crystal & symmetry & case & functional & remark & result \\
\hline
orthorhombic CoMn$_2$Ni$_3$Sc$_2$ & Fmmm, orthorhombic & - & HSE06 & - & lowest zone-center optical phonon frequency (negative if imaginary) 102.5 cm^-1 \\
EuCuAs & P63/mmc & - & r²SCAN & - & d ln M/d ln V 0.02; hydrostatic bulk modulus 67.3 GPa \\
monoclinic Br$_2$I$_4$NpTl$_2$ & C2/m, monoclinic & - & r2SCAN+rVV10 shifted to the HSE06 gap & - & n (λ = 589 nm, E at 24° to a) 2.29; refractive index at 589 nm nearly normal to the ac plane 2.35; refractive index n for 589 nm light polarised at 13° to the c axis 2.39 \\
YCdCu & I4mm & on the lattice of YAgCu & HSE12s & - & theoretical E$_{gap}$ 0.0 eV \\
moissanite-6H (carborundum) & - & vacancy on the silicon sublattice (V$_{\mathrm{Si}}$), 2b site (1/3, 2/3, 0.17) & r2SCAN with HSE06 band edges & - & zero-phonon energy for electron capture at a centre of charge +2 1.47 eV; lattice reorganization energy λ (e⁻ capture, initial q = +2) 0.36 eV; average vibrational quantum for electron capture by a centre of charge +2 91 meV; lower-bound estimate of the Huang–Rhys parameter S for electron trapping in charge state +2 4.0; classical energy barrier to non-radiative electron capture by the defect in charge state +2 0.85 eV; PL band maximum ħω_max for radiative capture of a CBM electron in charge state +2 1.11 eV \\
MgCdSe2 & R3m & Cd on Se's site, site 3a at 0 0 0.88 & DD-RSH-CAM & further charges may be stable & (4+/3+) thermodynamic transition level above the valence band edge 0.38 eV; (4+/3+) thermodynamic transition level below the conduction band edge 2.64 eV; (3+/2+) thermodynamic transition level above the valence band edge 0.48 eV; (3+/2+) thermodynamic transition level below the conduction band edge 2.54 eV; (2+/0) thermodynamic transition level above the valence band edge 2.12 eV; (2+/0) thermodynamic transition level below the conduction band edge 0.90 eV \\
orthorhombic AlCa$_3$Si$_3$ & Imm2, orthorhombic & - & r²SCAN & - & cell volume per atom 23 Å^3/atom \\
Sr2Ru3O10 & C2 & - & Boltzmann equation in the hybrid HSE06 & without scattering by spins, k-mesh untested & lattice thermal conductivity anisotropy κ$_{max}$/κ$_{min}$ at 300 K (HSE06) 2.45; phonon thermal conductivity κ$_{ph}$ at 300 K in the direction of poorest heat conduction, calculated with HSE06 1.40 W/(m·K); average κ$_L$ at 300 K (HSE06, BTE) 2.66 W/(m·K) \\
rhombohedral Hf$_3$Rh$_4$Y & R-3m, rhombohedral & - & r²SCAN & - & Y 4d orbital occupancy per atom 2.0; normalized first moment of the occupied Y 4d projected density of states about E$_F$ -2.07 eV; Hf 5d orbital occupancy per atom 2.8; normalized first moment of the occupied Hf 5d projected density of states about E$_F$ -2.96 eV; Rh 4d orbital occupancy per atom 8.3; normalized first moment of the occupied Rh 4d projected density of states about E$_F$ -2.96 eV \\
orthorhombic Ge$_2$Mn$_5$ & Ibam, orthorhombic & - & r²SCAN & - & nearest-neighbour Mn–Ge distance 2.57 Å \\
triclinic MoNd$_2$O$_{10}$Se$_2$ & P-1, triclinic & - & r²SCAN & - & elastic stiffness constant C$_{44}$ 41.6 GPa; elastic stiffness constant C$_{55}$ 48.5 GPa; elastic stiffness constant C$_{66}$ 46.6 GPa; elastic stiffness constant C$_{14}$ 0.2 GPa; elastic stiffness constant C$_{15}$ -5.8 GPa; elastic stiffness constant C$_{16}$ 12.9 GPa \\
tetragonal Pd$_2$RuTa & P4/mmm, tetragonal & - & r²SCAN & - & Ta 5d orbital occupancy per atom 3.7; normalized first moment of the occupied Ta 5d projected density of states about E$_F$ -3.22 eV; Ru 4d orbital occupancy per atom 7.4; normalized first moment of the occupied Ru 4d projected density of states about E$_F$ -2.36 eV; Pd 4d orbital occupancy per atom 9.1; normalized first moment of the occupied Pd 4d projected density of states about E$_F$ -3.72 eV \\
monoclinic tetrachlorotitanium & P2$_1$/c, monoclinic & - & SCAN & - & lattice parameter a 9.807 Å; b 6.545 Å; c 9.873 Å; beta 101.96 ° \\
Ni3SnS4 & C2 & - & r²SCAN & - & free-carrier plasma frequency 0.40 eV; r.m.s. Fermi speed 1.05 ×10⁵ m/s; electrical resistivity times electron MFP 351 ×10⁻¹⁶ Ω m²; lowest Drude plasma frequency 0.30 eV; ħω_p (max) 0.48 eV; resistivity scaling figure of merit ρλ for the best axis 264 ×10⁻¹⁶ Ω m² \\
tetragonal F$_4$Tl$_2$Zn & I4/mmm, tetragonal & -2% (001) biaxial strain & HSE06 & - & theoretical direct gap E$_g$,dir 4.789 eV; optical transition energy (median) 8.728 eV; strain energy 3.765 meV atom⁻¹; average of the two in-plane principal stresses (tension taken as positive) -1.591 GPa \\
rhombohedral Al$_2$N$_5$Sc$_2$Y & R3m, rhombohedral & +3% (0001) biaxial strain & PBEsol & - & lowest zone-center optical phonon frequency (negative if imaginary) 109.0 cm^-1 \\